Q: What does r²SCAN give for rhombohedral Mo2Ru4AgAl in R-3m?
A: The cell volume (hexagonal axes) is 346.9 Å³ and the number of atoms in the cell is 24.

Task: estimate the r²SCAN result for hexagonal PaS2 in P-62m.
Answer: conventional cell volume 187.7 Å³ and number of formula units Z 3

Q: What does r²SCAN give for rhombohedral KRb3BeP2 in R3m?
A: The unit cell volume (hexagonal axes, 21 atoms) is 740.1 Å³.

Task: estimate the SOGGA11 result for TiMoNiAl in F-43m.
Answer: unit cell volume (Z = 4) 233.3 Å³

Task: estimate the r²SCAN result for tetragonal SmCoB in P4/nmm.
Answer: volume of the unit cell 99.60 Å³ and number of formula units Z 2

Q: What does r2SCAN+D3(BJ) give for monoclinic C5H4N2O2 in P2_1/m?
A: The volume of the unit cell (Z = 2) is 247.3 Å³ and the volume per atom is 9.510 Å³.

Q: What does r²SCAN give for Ba2CdAs2 in Ibam?
A: The unit-cell volume (20 atoms) is 658.1 Å³.

Q: What does PET-OMat-S (machine-learned potential) give for monoclinic Y2Co2CIn2 in C2/m?
A: The unit-cell volume (Z = 2) is 265.2 Å³.

Task: estimate the GGA-PBEsol result for monoclinic Li2ZnAl2O5 in P2_1.
Answer: cell volume V 208.4 Å³ and number of formula units Z 2

Task: estimate the PBE+U result for Li2NiGaF7 in Ima2.
Answer: conventional cell volume (Z = 4) 532.0 Å³

Task: estimate the MACE-MPA-0 (machine-learned potential) result for tetragonal Pb4As in I4/mmm.
Answer: unit cell volume (10 atoms) 297.5 Å³

Q: What does MACE-MPA-0 (machine-learned potential) give for orthorhombic Sr2LaNbO6 in Amm2?
A: The unit cell volume (20 atoms) is 368.5 Å³.

Task: estimate the GGA-PBE result for HfSiO4 in Cmmm.
Answer: volume of the conventional unit cell (12 atoms) 123.0 Å³

Q: What does r2SCAN+D4 give for trigonal TeS2 in P-3m1?
A: The volume of the conventional unit cell is 74.13 Å³, the number of formula units Z is 1 and the volume per atom is 24.71 Å³.

Q: What does PET-MAD-S 1.6 (machine-learned potential) give for cubic BaSrZr2O6 in Fm-3m?
A: The unit cell volume is 581.9 Å³, the number of formula units Z is 4 and the volume per atom is 14.55 Å³.

Task: estimate the SevenNet-0 (machine-learned potential) result for IrCo5 in C2/m.
Answer: conventional cell volume (Z = 2) 137.5 Å³ and volume per atom 11.46 Å³

Q: What does r²SCAN give for rhombohedral Co3Ga4 in R-3m?
A: The unit cell volume (hexagonal axes) is 267.7 Å³ and the number of atoms in the cell is 21.

Q: What does r²SCAN give for rhombohedral Ba2SSe in R-3m?
A: The cell volume (hexagonal axes) is 418.2 Å³ and the number of atoms in the cell is 12.

Task: estimate the r²SCAN result for hexagonal CaBi2ZrO6 in P-6m2.
Answer: unit cell volume 157.9 Å³, number of atoms in the cell 10 and volume per atom 15.79 Å³

Q: What does PET-MAD-S 1.6 (machine-learned potential) give for MgCd3O4 in Pm-3m?
A: The cell volume V is 98.77 Å³ and the number of formula units Z is 1.

Q: What does r²SCAN give for triclinic FeO(OH) in P1?
A: The unit cell volume (20 atoms) is 182.4 Å³.

Q: What does r²SCAN give for tetragonal Cr6ZnSi in P4/mmm (remark: doubtful)?
A: The volume of the conventional unit cell is 104.7 Å³ and the number of atoms in the cell is 8.

Q: What does GGA-PBEsol give for KNa8V3O3S9 in P21?
A: The unit cell volume (Z = 2) is 1033 Å³ and the volume per atom is 21.52 Å³.

Q: What does r²SCAN give for monoclinic Nd2Tb4O9 in P2/m?
A: The cell volume (30 atoms) is 429.3 Å³.

Task: estimate the MACE-MPA-0 (machine-learned potential) result for cubic TaNbC2 in Fd-3m.
Answer: unit cell volume (64 atoms) 724.7 Å³

Task: estimate the EAM (force field) result for TiNi5 in C2/m.
Answer: cell volume V (12 atoms) 140.7 Å³ and volume per atom 11.73 Å³

Q: What does PBE0 give for EuZnGeS4 in Fddd?
A: The volume of the unit cell is 5266 Å³, the number of atoms in the cell is 224 and the volume per atom is 23.51 Å³.

Q: What does MACE-MPA-0 (machine-learned potential) give for tetragonal Co6Zn2CSe in P4/mmm?
A: The unit cell volume (Z = 1) is 131.5 Å³.

Task: estimate the r2SCAN+U+rVV10 result for tetragonal RbTl2CuCl5 in I422.
Answer: volume of the unit cell 991.1 Å³ and number of atoms in the cell 36

Task: estimate the r2SCAN+rVV10 result for monoclinic Ba6As2I3Cl in C2/m.
Answer: unit-cell volume 937.7 Å³ and number of atoms in the cell 24

Q: What does GGA-PBE give for orthorhombic HfNb3Se8 in Cmmm?
A: The volume of the conventional unit cell (Z = 2) is 588.9 Å³.

Q: What does GGA-PBEsol give for MgGaNO in Pca21?
A: The volume of the conventional unit cell is 188.3 Å³ and the number of atoms in the cell is 16.